{"compound": "Ca₂V₂O₇(101) [P-1] on LuTaO₄(010) [P2/c]", "method": "r²SCAN+rVV10", "work of separation [J/m²]": 0.75, "shortest distance across [Å]": 2.25, "interface dipole [eV]": -1.45}
{"compound": "P3121 BaZnO2(01-12) on I4/mmm Ba2SnO4(001)", "method": "r²SCAN+rVV10", "work of separation [J/m²]": 0.873, "shortest distance across [Å]": 2.11, "interface dipole [eV]": 1.17}